GGA-PBEsol run on AlB2P2As in I-4m2, +3% biaxial strain in the (100) plane finished: calculated VBM–CBM gap = 0.2 eV
AM05 run on MgZrIrCo in F-43m finished: calculated VBM–CBM gap = 0.0 eV
HSE run on YSn3S6 in P2_1/m finished: calculated VBM–CBM gap = 0.0 eV
DD-RSH-CAM run on chalcopyrite Ga0.5Al0.5N finished: calculated VBM–CBM gap = 4.8 eV
HSE run on Ir3AgCu4 in Cm, -1% biaxial strain in the (001) plane finished: calculated VBM–CBM gap = 0.0 eV
r²SCAN+rVV10 run on TiSe3O8 in Ia-3 finished: calculated VBM–CBM gap = 3.0 eV
MVS run on SrScS2 in P4/mmm finished: calculated VBM–CBM gap = 0.0 eV
HSE run on NdGd3Ge4O14 in R-3m (remark: 4f levels left out) finished: calculated VBM–CBM gap = 4.6 eV
HSE06+D3(BJ) run on ordered Sr0.5Ca0.5Sb2O4 in Cm finished: calculated VBM–CBM gap = 3.8 eV
HSE run on LaMnSbO6 in P312, +1% biaxial strain in the (0001) plane finished: calculated VBM–CBM gap = 4.0 eV
HSE run on IrAlSi in Pmn21 finished: calculated VBM–CBM gap = 0.0 eV
DFT-LDA run on BaTi4O9 in Pmmn finished: calculated VBM–CBM gap = 2.9 eV; vs experimental value: band gap 3.7 eV